First-principles data

## Rb2PdF6 (Fm-3m), under biaxial strain of -3% in the (001) plane, other dimensions fixed
GLLB-SC results
calculated E_gap: 3.97 eV

## RbPaF6 (Cmme)
HSE06 results
calculated E_gap: 6.46 eV